formula & symmetry & case & functional & result \\
\hline
Mn$_{3}$Fe$_{3}$Ga$_{2}$ (112) & Pmmm & - & r2SCAN meta-GGA & ΔE_H* (r2SCAN) -0.98 eV; DFT-r2SCAN CO adsorption energy -1.88 eV; atomic hydrogen adsorption energy minus CO adsorption energy from the r²SCAN meta-GGA 0.90 eV \\
Ti3Mo2N6 & R-3m & (0001) surface, slab: large & r2SCAN meta-GGA & ΔE_H* (r2SCAN) -1.39 eV; DFT-r2SCAN OH adsorption energy -1.24 eV; atomic hydrogen adsorption energy minus OH adsorption energy from the r²SCAN meta-GGA -0.15 eV \\
HfTaBi (001) & P4/nmm & slab: large & r2SCAN meta-GGA & ΔE_H* (r2SCAN) -0.52 eV \\
MnIr$_{8}$ (301) & I4/mmm & - & r2SCAN meta-GGA & ΔE_H* (r2SCAN) -0.60 eV; ΔE_O* (r2SCAN) 0.27 eV; r2SCAN adsorption energy of H relative to that of O -0.87 eV \\